With SevenNet-0 (machine-learned potential), we obtain for neutral antisite Cd on the Zn sublattice in CdZnSe$_{2}$ [I-42d] (32-atom cell, μ$_{i}$ = μ$_{i}$(pure element)) a formation energy E$_{f}$ of 0.3 eV.